DFT results

SrGaTaO5 [C2/c]
functional: HSE06
optical dielectric constant: 3.66
refractive index n: 1.91
optical anisotropy Δn: 0.048
normal-incidence reflectivity from ε∞: 0.098
electronic polarizability αe: 12.2 Å³ per formula unit

CrMnNi2 [I4/mmm]
functional: r²SCAN
ρ × λ (worst axis): 42.8 ×10⁻¹⁶ Ω m²

Ti4B3C [Cm]
functional: RPA@r²SCAN
E_f: -0.79 eV atom⁻¹

AcPbGe [Cmcm]
functional: r²SCAN
E_f: -0.64 eV atom⁻¹

Na2MgZrSe4 [P2/m], +0.5% biaxial strain in the (010) plane
functional: HSE06
theoretical band gap Eg: 1.48 eV

Zr6FeAg2 [P-62m]
functional: r²SCAN + spin-orbit coupling
Fe orbital moment for magnetization along [120]: 0.019 Bohr magnetons

AgMnO4 [P2_1/c], negative charge carriers (e⁻)
functional: r²SCAN + spin-orbit coupling
remark: The undoped crystal's own electrons and holes change the coefficient by 10 μV/K or more up to 10¹⁸ per cm³ at 600 K and up to 10²⁰ at 900 K, and the second set's often at heavier doping and lower temperature too. Those values, of which some even have their sign reversed, hang on the gap, and on giving electrons and holes the same relaxation time. r2SCAN usually makes a gap too narrow. HSE06 gives these bands a gap of 1.41 eV
(S²σ/τ)_max at T = 300 K: 12 ×10¹⁰ W/(m K² s)
(S²σ/τ)_max at T = 600 K: 17 ×10¹⁰ W/(m K² s)
(S²σ/τ)_max at T = 900 K: 19 ×10¹⁰ W/(m K² s)

Sc5RuAu4 [P4/mmm]
functional: r²SCAN
imaginary part of the interband dielectric function at 3 eV: 8.4
imaginary part of the interband dielectric function at 5 eV: 8.3

BaSrV4N8 [P-31m]
functional: r²SCAN
average Ba Bader charge: 1.51 e
average Sr Bader charge: 1.63 e
average V Bader charge: 1.97 e
average N Bader charge: -1.38 e

Na2PaBr6 [P4_2/mnm]
functional: r²SCAN+rVV10
Js: 0.039 T

Ca3AlSb3 [Pnma]
functional: r²SCAN+rVV10
elastic constant C11: 75.2 GPa
elastic constant C12: 31.2 GPa
elastic constant C13: 24.2 GPa
elastic constant C22: 91.4 GPa
elastic constant C23: 22.4 GPa
elastic constant C33: 67.9 GPa

CaLa4Zn [P4/mmm]
functional: r²SCAN
Ca 3d contribution to N(EF) in states per eV per Ca atom: 0.68
La 5d contribution to N(EF) in states per eV per La atom: 1.13
La 4f contribution to N(EF) in states per eV per La atom: 0.12
Zn 3d contribution to N(EF) in states per eV per Zn atom: 0.014